r²SCAN+rVV10 run on α-Pt2Si(101)/monoclinic AlNbO4(20-1) interface, fit 3 (remark: this method failed a lab check: work of separation) finished: work of interfacial separation = 0.637 J m⁻²
HSE06 hybrid DFT run on BaGeAs, (11-20) film, slab thickness of about 9 Å finished: work function Φ = 3.19 eV
r2SCAN meta-GGA run on HfTi3Sn2 [P-3m1], P-3m1 ordered phase, 43% dissimilar pairs finished: density of states within about 0.4 eV of the Fermi energy = 0.757 states/eV per atom, ΔE relative to the P-6m2 configuration = -5.734 meV per atom
r2SCAN meta-GGA run on HfVTc(1 1 2) surface [Imma] finished: specific surface energy = 2.91 J m⁻²
r²SCAN+U run on TiV3O8 [P1] finished: calculated energy gap = 0.37 eV
r2SCAN meta-GGA run on ScxCa1−xS (x = 0.733) [Fm-3m], random alloy finished: heat of mixing = 39.1 meV per atom, mixing enthalpy interaction parameter = 0.400 eV per shared site, density = 3.33 g/cm^3, relative volume of mixing ΔV_mix/V_Vegard = -0.8 %
r²SCAN with HSE06 band edges run on β-Ga2O3 [C2/m], Si_O, crystallographic site 4i, (x, y, z) = (0.5, 0, 0.76) (remark: further charges may be stable) finished: 0–0 transition energy for hole capture starting from charge state +2 = 2.53 eV, relaxation energy for hole capture in charge state +2 = 1.15 eV, average phonon energy ⟨ħω⟩ for hole trapping at a defect of charge +2 = 57 meV, lower limit of the Huang-Rhys parameter for hole capture at q = +2 = 20.0, classical hole capture barrier (q = +2) = 0.41 eV, PL peak position for radiative hole capture by the +2 charge state = 1.38 eV
r2SCAN meta-GGA run on KCu2H3Se2O10 [C2/m] finished: net spin moment = 0.11 μ_B/atom
r2SCAN meta-GGA run on In2CrZr2S6 [C2/m] finished: mean atomic volume = 23.8 Å³/atom
HSE06 + spin-orbit coupling run on MgHgSe2 [P3m1] finished: Seebeck coefficient at zero doping and T = 600 K = -656 uV/K, Seebeck coefficient at zero doping and T = 900 K = -450 uV/K
r2SCAN meta-GGA run on Co3Ga3Ge [R-3m] finished: electric field gradient (EFG) Vzz at cobalt nuclei = -2.16 ×10²¹ V/m², η of the EFG at Co = 0.63, magnitude of the Co quadrupole coupling constant = 21.9 MHz, maximum cobalt nuclear quadrupole resonance (NQR) frequency = 4.50 MHz, electric field gradient (EFG) Vzz at gallium nuclei = 9.24 ×10²¹ V/m², η of the EFG at Ga = 0.35
r2SCAN meta-GGA run on SrCaN4 [C2], ε_[010] = +1%, uniaxial (remark: without LO-TO splitting) finished: highest phonon wavenumber at q = 0 (without LO–TO splitting) = 1599 1/cm
r2SCAN meta-GGA run on SrV2O6 [C2/m] finished: ∂Eg/∂p = 22.6 meV/GPa, calculated volumetric deformation potential of the energy gap = -0.33 eV, bulk modulus (K) = 14.5 GPa
r2SCAN meta-GGA run on MgCdO2 [Cm], temperature: 300 K finished: 50% thermal conductivity accumulation frequency at 100 nm grain size = 81 1/cm, 90% thermal conductivity accumulation frequency at 100 nm grain size = 250 1/cm
r²SCAN+rVV10 shifted to the HSE06 gap run on C8H18BrLiN2O4 [Fdd2] finished: direct absorption edge (α = 1 μm⁻¹) = 5.93 eV, calculated onset energy in excess of the band gap Eg = 0.05 eV, direct absorption edge (α = 10 μm⁻¹) = 6.21 eV, direct absorption coefficient at 589 nm = 0.00 per μm, photovoltaic efficiency limit of a 0.5 μm film from direct optical transitions = 0.0 %
r2SCAN meta-GGA run on Y4PNS2 [P2/m] finished: bare Drude plasma energy = 3.98 eV, smallest principal Drude plasma energy ħω_p = 3.68 eV, lowest plasmon energy = 2.02 eV, width of the transparency window above the plasmon = 0.00 eV, −ε1/ε2 at 633 nm = 0.06, absorptance averaged over the solar spectrum in the opaque limit = 55 %
r2SCAN meta-GGA run on HgPt3Al8 [Pm-3m] finished: wavenumber of the lowest-lying optical phonon at the Brillouin zone centre (negative if imaginary) = 92.18 1/cm
r²SCAN+rVV10 with HSE06 band edges run on AcCl3 [P6_3/m], S_Cl, growth conditions giving the lowest defect formation energy finished: E_f(q = +3, EF = E_VBM) = -2.22 eV, E_f(q = +2, EF = E_VBM) = -1.09 eV, E_f(q = +1, EF = E_VBM) = -0.32 eV, E_f(q = 0, EF = E_VBM) = 1.41 eV, E_f(q = -1, EF = E_VBM) = 3.96 eV
r²SCAN+rVV10 run on Mo2Tc [I4/mmm] finished: net spin moment = 0.00 μ_B/atom
r²SCAN+rVV10 with HSE06 band edges run on film of fcc Co(100) on tetragonal Ag2BaGeS4(001) (remark: this method failed a lab check: a barrier's change between two metals on one substrate) finished: Schottky barrier Φn = 1.00 eV, Schottky barrier Φp = 0.622 eV
r2SCAN meta-GGA run on Pb2(CO3)Br2 [P4/mbm] finished: 1D u_rms(Pb) at 0 K = 0.043 Å, 1D u_rms(C) at 0 K = 0.056 Å, 1D u_rms(O) at 0 K = 0.069 Å, 1D u_rms(Br) at 0 K = 0.055 Å
r2SCAN meta-GGA run on YMgAlS4 [Imma] finished: strongest infrared line wavenumber = 367 1/cm, IIR of the strongest band = 875 km/mol, summed IR intensity ΣI_IR = 4280 km/mol, maximum polar-mode LO frequency ωLO = 457 1/cm
r²SCAN+rVV10 run on Mg2HfTiN4 [P1] (remark: doubtful: it includes the strain energy of another functional's geometry) finished: ΔE relative to the P2/m configuration = -4.571 meV per atom
r²SCAN+rVV10 shifted to the HSE06 gap run on BaCa5Te6 [C2/m] finished: calculated onset energy in excess of the band gap Eg = 0.88 eV, direct absorption edge (α = 10 μm⁻¹) = 3.36 eV, direct absorption coefficient at 589 nm = 0.00 per μm, photovoltaic efficiency limit of a 0.5 μm film from direct optical transitions = 2.6 %